Computed values

According to r2SCAN meta-GGA, SrScAsH$_2$ (Cmcm) has a phonon band centre of 456 cm⁻¹, a T$_D$ derived from the average phonon frequency of 875 K, a maximum phonon gap of 403 cm⁻¹, a ZPVE of 84.9 meV/atom and a specific heat capacity at constant volume c$_V$ (T = 298 K) of 0.402 J/g·K.
According to r2SCAN meta-GGA, Ru2CrGe (Fm-3m) has a first moment of the normalized ruthenium partial phonon density of states of 192 cm⁻¹, a first moment of the normalized chromium partial phonon density of states of 256 cm⁻¹ and a first moment of the normalized germanium partial phonon density of states of 196 cm⁻¹.
According to r²SCAN+rVV10, PtGeSeS$_2$ (C2/m) has a first moment of the normalized platinum partial phonon density of states of 122 cm⁻¹, a first moment of the normalized germanium partial phonon density of states of 204 cm⁻¹, a first moment of the normalized selenium partial phonon density of states of 184 cm⁻¹ and a first moment of the normalized sulfur partial phonon density of states of 275 cm⁻¹.
At the r2SCAN meta-GGA level, La$_3$InO$_6$ (Cmc2$_1$) shows a first moment of the normalized lanthanum partial phonon density of states of 139 cm⁻¹, a first moment of the normalized indium partial phonon density of states of 164 cm⁻¹ and a first moment of the normalized oxygen partial phonon density of states of 355 cm⁻¹.
At the r²SCAN+rVV10 level, AgCuAl$_2$Te$_4$ (I$\bar{4}$) shows a first moment of the normalized silver partial phonon density of states of 85 cm⁻¹, a first moment of the normalized copper partial phonon density of states of 118 cm⁻¹, a first moment of the normalized aluminum partial phonon density of states of 280 cm⁻¹ and a first moment of the normalized tellurium partial phonon density of states of 113 cm⁻¹.
According to r²SCAN+rVV10, ordered GaSb$_{0.5}$P$_{0.5}$ (P$\bar{4}$m2) has a first moment of the normalized gallium partial phonon density of states of 171 cm⁻¹, a first moment of the normalized antimony partial phonon density of states of 141 cm⁻¹ and a first moment of the normalized phosphorus partial phonon density of states of 289 cm⁻¹.
According to r2SCAN meta-GGA, AuV$_2$S$_4$ (Imm2) has a first moment of the normalized gold partial phonon density of states of 80 cm⁻¹, a first moment of the normalized vanadium partial phonon density of states of 278 cm⁻¹ and a first moment of the normalized sulfur partial phonon density of states of 302 cm⁻¹.
According to r2SCAN meta-GGA, LaYCu$_2$O$_2$S$_2$ (P4mm) has a first moment of the normalized lanthanum partial phonon density of states of 141 cm⁻¹, a first moment of the normalized yttrium partial phonon density of states of 173 cm⁻¹, a first moment of the normalized copper partial phonon density of states of 88 cm⁻¹, a first moment of the normalized oxygen partial phonon density of states of 416 cm⁻¹ and a first moment of the normalized sulfur partial phonon density of states of 220 cm⁻¹.
At the r²SCAN+U level, LaMnO$_4$ (I4$_1$/amd) shows a first moment of the normalized lanthanum partial phonon density of states of 135 cm⁻¹, a first moment of the normalized manganese partial phonon density of states of 372 cm⁻¹ and a first moment of the normalized oxygen partial phonon density of states of 403 cm⁻¹.
At the r2SCAN meta-GGA level, MnCuSb (copper manganese antimonide) (F$\bar{4}$3m) shows a first moment of the normalized manganese partial phonon density of states of 133 cm⁻¹, a first moment of the normalized copper partial phonon density of states of 157 cm⁻¹ and a first moment of the normalized antimony partial phonon density of states of 125 cm⁻¹.
According to r2SCAN meta-GGA, Mg$_6$CrS$_8$ (Fm$\bar{3}$m) has a first moment of the normalized magnesium partial phonon density of states of 215 cm⁻¹, a first moment of the normalized chromium partial phonon density of states of 133 cm⁻¹ and a first moment of the normalized sulfur partial phonon density of states of 227 cm⁻¹.
At the r2SCAN meta-GGA level, Li(O$_2$)$_4$ (R$\bar{3}$m) shows a phonon band centre of 358 cm⁻¹, a T$_D$ derived from the average phonon frequency of 687 K, a maximum phonon gap of 905 cm⁻¹, a ZPVE of 66.6 meV/atom and a specific heat capacity at constant volume c$_V$ (T = 298 K) of 1.33 J/g·K.
According to r2SCAN meta-GGA, Ag$_2$BeGeS$_4$ (I$\bar{4}$) has a first moment of the normalized silver partial phonon density of states of 70 cm⁻¹, a first moment of the normalized beryllium partial phonon density of states of 461 cm⁻¹, a first moment of the normalized germanium partial phonon density of states of 206 cm⁻¹ and a first moment of the normalized sulfur partial phonon density of states of 263 cm⁻¹.
According to r²SCAN+rVV10, Cu$_2$CdSnTe$_2$S$_2$ (Fmm2) has a phonon band centre of 146 cm⁻¹, a T$_D$ derived from the average phonon frequency of 281 K, a maximum phonon gap of 34 cm⁻¹, a ZPVE of 27.2 meV/atom and a specific heat capacity at constant volume c$_V$ (T = 298 K) of 0.279 J/g·K.
According to r2SCAN meta-GGA, Sr$_2$Zn$_2$Sb$_2$O (P6$_3$/mmc) has a first moment of the normalized strontium partial phonon density of states of 107 cm⁻¹, a first moment of the normalized zinc partial phonon density of states of 150 cm⁻¹, a first moment of the normalized antimony partial phonon density of states of 114 cm⁻¹ and a first moment of the normalized oxygen partial phonon density of states of 318 cm⁻¹.
According to r²SCAN+U, inverse spinel nickel gallium oxide (Imma) has a first moment of the normalized nickel partial phonon density of states of 251 cm⁻¹, a first moment of the normalized gallium partial phonon density of states of 243 cm⁻¹ and a first moment of the normalized oxygen partial phonon density of states of 484 cm⁻¹.